{"formula": "EuNb2O6", "sg": "Pnma", "xc": "r2SCAN meta-GGA", "calculated bandgap [eV]": 0.1}
{"formula": "C5Mo2Si3", "sg": "No. 160", "xc": "HSE06 hybrid DFT", "formation energy from the elements [eV atom⁻¹]": 0.2}